First-principles data

## orthorhombic Mo4CoPt2Ni (space group Amm2, orthorhombic)
DFT-PBEsol results
unit-cell volume (Z = 2): 221.7 Å³

## orthorhombic LaIrNi (space group Imma, orthorhombic)
r2SCAN+rVV10 results
unit-cell volume (Z = 4): 208.5 Å³

## trigonal Hg2ZnSTe2 (space group P3m1, trigonal)
DFT-PBE results
unit-cell volume (Z = 1): 186.7 Å³
volume per atom: 31.12 Å³

## rhombohedral Zr3C2 (space group R3m, rhombohedral)
DFT-r2SCAN results
unit-cell volume (hexagonal axes, 15 atoms): 237.3 Å³

## ScRhSi (space group Pnma)
DFT-PBE results
unit-cell volume: 193.2 Å³
number of formula units Z: 4

## monoclinic Pt3Au (space group C2/c, monoclinic)
MACE-MPA-0 (machine-learned potential) results
unit-cell volume (16 atoms): 258.8 Å³

## orthorhombic Sc2Pd2ZnAu (space group Amm2, orthorhombic)
DFT-HSE06 results
unit-cell volume: 206.8 Å³
number of atoms in the cell: 12

## hexagonal TaAuCu (space group P-6m2, hexagonal)
DFT-r2SCAN results
unit-cell volume: 46.06 Å³
number of formula units Z: 1

## rhombohedral BaCa2Mg2Sn2 (space group R-3m, rhombohedral)
DFT-PBEsol results
unit-cell volume (hexagonal axes): 631.3 Å³
number of atoms in the cell: 21

## monoclinic Y(SeH)Se (space group P2_1/m, monoclinic)
DFT-r2SCAN results
unit-cell volume: 175.2 Å³
number of atoms in the cell: 8

## monoclinic Pd2GeSi (space group P2_1/m, monoclinic)
PET-OMat-S (machine-learned potential) results
unit-cell volume: 127.1 Å³
number of formula units Z: 2
volume per atom: 15.89 Å³

## monoclinic LaAsP4 (space group P2_1/m, monoclinic)
DFT-r2SCAN results
unit-cell volume: 277.0 Å³
number of atoms in the cell: 12
volume per atom: 23.08 Å³

## In6P2As3Sb (space group P-4m2)
DFT-PBEsol results
unit-cell volume (Z = 1): 338.7 Å³

## hexagonal Ru3Ga (space group P6_3/mmc, hexagonal)
MS-B86bl results
unit-cell volume: 109.6 Å³
number of formula units Z: 2

## MgScAu2 (space group P4/mmm)
DFT-r2SCAN results
unit-cell volume: 74.16 Å³
number of atoms in the cell: 4

## trigonal RbK2TbV2O8 (space group P-3m1, trigonal)
DFT-r2SCAN results
unit-cell volume: 234.5 Å³
number of formula units Z: 1
volume per atom: 16.75 Å³

## cubic Sc2IrAg (space group Fm-3m, cubic)
DFT-r2SCAN results
unit-cell volume: 287.4 Å³
number of formula units Z: 4

## zinc-blende HgSe
DFT (LDA) results
unit-cell volume: 222.9 Å³
number of formula units Z: 4

## Pt2CuZn (space group I4/mmm)
DFT-PBEsol results
unit-cell volume: 108.9 Å³
number of formula units Z: 2
volume per atom: 13.61 Å³

## orthorhombic InGa3As3P (space group Amm2, orthorhombic)
DFT-PBEsol results
unit-cell volume: 373.6 Å³
number of formula units Z: 2

## hexagonal Zr3Rh2In3 (space group P-62m, hexagonal)
MS2 results
unit-cell volume (8 atoms): 157.8 Å³

## Hf2NbGa2 (space group P4/mbm)
PET-OMat-S (machine-learned potential) results
unit-cell volume (Z = 2): 185.9 Å³

## rhombohedral ordered Hf0.5Ti0.5O2 (space group R-3m, rhombohedral)
CHGNet 0.3.0 (machine-learned potential) results
unit-cell volume (hexagonal axes): 183.5 Å³
number of atoms in the cell: 18

## Mg2FeIr5B2 (space group P4/mbm)
r2SCAN+rVV10 results
unit-cell volume (Z = 2): 254.4 Å³
volume per atom: 12.72 Å³

## tetragonal Sc2Rh4Pd2B (space group I4/mmm, tetragonal)
MACE-MPA-0 (machine-learned potential) results
unit-cell volume: 264.8 Å³
number of atoms in the cell: 18

## double perovskite MgLa2GeO6
TM results
unit-cell volume (hexagonal axes): 351.5 Å³
number of formula units Z: 3

## monoclinic MgCdZnS3 (space group Cm, monoclinic)
PET-OMAD-S (machine-learned potential) results
unit-cell volume (12 atoms): 264.5 Å³

## monoclinic SrCa2GeSe2S2 (space group Cm, monoclinic)
r2SCAN+rVV10 results
unit-cell volume (Z = 2): 409.6 Å³

## RuPtZnAl (space group F-43m)
DFT-r2SCAN results
unit-cell volume: 217.2 Å³
number of atoms in the cell: 16
volume per atom: 13.58 Å³

## Th5SnSi2 (space group I4/mcm)
DFT-r2SCAN results
unit-cell volume (32 atoms): 895.7 Å³

## orthorhombic Y (space group Fmm2, orthorhombic)
DFT-r2SCAN results
unit-cell volume (12 atoms): 402.2 Å³

## rhombohedral LuAsO3 (space group R3c, rhombohedral)
DFT-HSE06 results
unit-cell volume (hexagonal axes): 402.6 Å³
number of atoms in the cell: 30